- YRhF7 (space group P2_1/c): r²SCAN nearest-neighbour bond length d(Rh–F) 1.89 Å, nearest-neighbour bond length d(Y–F) 2.16 Å
- NiGa2Cl8 (space group C2/c): r²SCAN+U+rVV10 nearest-neighbour bond length d(Ga–Cl) 2.13 Å, nearest-neighbour bond length d(Ni–Cl) 2.41 Å
- PtGeF6 (space group C2/m): r²SCAN+rVV10 nearest-neighbour bond length d(Ge–F) 1.72 Å, nearest-neighbour bond length d(Pt–F) 2.00 Å
- IrCu8 (space group I4/mmm): r²SCAN NN Cu–Cu separation 2.49 Å, nearest-neighbour bond length d(Ir–Cu) 2.56 Å
- C16H13BrN2O4S (space group P-1): r²SCAN+rVV10 nearest-neighbour bond length d(H–N) 1.03 Å, nearest-neighbour bond length d(C–H) 1.08 Å, nearest-neighbour bond length d(C–O) 1.22 Å, nearest-neighbour bond length d(C–N) 1.30 Å, NN C–C separation 1.37 Å, nearest-neighbour bond length d(C–S) 1.70 Å
- Zr2Cu2Al (space group Cmmm): r²SCAN NN Cu–Cu separation 2.50 Å, nearest-neighbour bond length d(Cu–Al) 2.57 Å, nearest-neighbour bond length d(Zr–Cu) 2.77 Å
- AgNiSe3 (space group C2/m): r²SCAN nearest-neighbour bond length d(Ni–Se) 2.39 Å, nearest-neighbour bond length d(Ag–Se) 2.65 Å
- SrEuAuBi (space group F-43m): r²SCAN+rVV10 nearest-neighbour bond length d(Eu–Bi) 3.39 Å, nearest-neighbour bond length d(Sr–Au) 3.39 Å
- La8Al2Sn (space group Immm): r²SCAN NN La–La separation 3.01 Å, nearest-neighbour bond length d(La–Al) 3.28 Å, nearest-neighbour bond length d(La–Sn) 3.43 Å
- YMgRh2Si2 (space group P-3m1): r²SCAN nearest-neighbour bond length d(Rh–Si) 2.46 Å, nearest-neighbour bond length d(Mg–Rh) 2.60 Å, nearest-neighbour bond length d(Y–Si) 3.03 Å
- LiScHfS4 (space group Imma): r²SCAN nearest-neighbour bond length d(Li–S) 2.41 Å, nearest-neighbour bond length d(Hf–S) 2.53 Å, nearest-neighbour bond length d(Sc–S) 2.58 Å
- Sr3PdSn3 (space group C2/m): r²SCAN nearest-neighbour bond length d(Pd–Sn) 2.77 Å, NN Sn–Sn separation 2.94 Å, nearest-neighbour bond length d(Sr–Sn) 3.36 Å
- Na2PbNp3S8 (space group R3m): r²SCAN+rVV10 nearest-neighbour bond length d(Np–S) 2.65 Å, nearest-neighbour bond length d(Na–S) 2.74 Å, nearest-neighbour bond length d(Pb–S) 2.75 Å
- KTlCdBr4 (space group P2_1/m): r²SCAN+rVV10 nearest-neighbour bond length d(Cd–Br) 2.57 Å, nearest-neighbour bond length d(Tl–Br) 3.28 Å, nearest-neighbour bond length d(K–Br) 3.30 Å
- RbReF8 (space group P4/nmm): r²SCAN nearest-neighbour bond length d(Re–F) 1.89 Å, nearest-neighbour bond length d(Rb–F) 2.98 Å
- KCuScSe3 (space group P21/m): r²SCAN+rVV10 nearest-neighbour bond length d(Cu–Se) 2.39 Å, nearest-neighbour bond length d(Sc–Se) 2.68 Å, nearest-neighbour bond length d(K–Se) 3.25 Å